r²SCAN run on Sc4AuGaO in Cmcm, no. 63 finished: ε1 at 633 nm = -1.1, imaginary dielectric function ε2(633 nm) = 20
MS1 run on BaAg2MnTe4 in I222 (remark: doubtful: it includes the strain energy of another functional's geometry) finished: ΔHf = -0.5 eV/atom
r2SCANh run on ordered Ge0.75Si0.25 in R-3, no. 148 finished: magnetic moment per atom = 0.0 μB/atom
r2SCAN+rVV10 run on I4/mmm Dy2O2Te(102) on I-42m Ag2BaGeS4(110) finished: W_sep = 0.83 J m⁻², shortest distance across the interface = 2.25 Å, interface dipole barrier = -0.79 eV
r2SCAN+rVV10 run on ordered HgGeAs1.5P0.5 in C2, no. 5, (001)-oriented surface, outermost layer Hg, subsurface As finished: vacuum work function = 4.9 eV
r2SCAN+rVV10 shifted to the HSE06 gap run on ordered Cd0.5Zn0.5Te0.5Se0.5 in I2_12_12_1, no. 24 finished: long-wavelength index of refraction = 2.62, electronic dielectric constant = 6.87, n(589 nm) = 2.87, Δn(λ → ∞) = 0.014, 589 nm birefringence = 0.024, photon energy hν at the 1 per micron onset of direct absorption = 1.70 eV
HSE run on CaPtSb2 in P4/nmm, no. 129, cell parameters taken from CaNiSb2 finished: mean density of states in a window of roughly ±0.2 eV centred on EF = 0.319 states/eV per atom
r2SCAN+rVV10 run on BaAgPuSe3 in Cmcm, no. 63 finished: magnetic moment on the plutonium atom = 4.84 μ_B
r2SCAN+rVV10 run on Pnma GaO2H(100) on R-3m RbNdSe2(0001), fit 2 finished: W_sep = 0.193 J m⁻², shortest distance across the interface = 2.97 Å, interface dipole barrier = 1.61 eV
r²SCAN run on Ba2ZnF6 in I4/mmm, no. 139 finished: electron polaron coupling constant α = 5.04, polaron binding energy for electrons = 201 meV, electron-polaron mass m_pol = 2.3 m₀, effective LO phonon energy ħω_LO = 37 meV
PET-OMat-S (machine-learned potential) run on ordered Mg0.25Hg0.25Zn0.5Se in P-4m2, no. 115, -4.5% (001) biaxial strain, out-of-plane dimension fixed finished: lowest ω_opt(Γ) (< 0 if imaginary) = 21.42 cm-1
r²SCAN run on SrY2Ir9 in R-3m, no. 166 finished: plasma energy = 3.05 eV, rms Fermi velocity ⟨v_F²⟩^(1/2) = 2.65 ×10⁵ m/s, resistivity–mean free path product (ρλ) = 15.4 ×10⁻¹⁶ Ω m², smallest principal plasma frequency = 3.00 eV, largest intraband plasma frequency = 3.07 eV, ρ0λ along the best axis = 15.2 ×10⁻¹⁶ Ω m²